Computed values

cubic carbon diselenide [Pa3̄] / r2SCAN+D3(BJ) / unit cell volume (Z = 4): 359.5 Å³
orthorhombic La₂S₂Se [Immm] / SCAN+rVV10 / unit cell volume: 329.2 Å³ / number of formula units Z: 2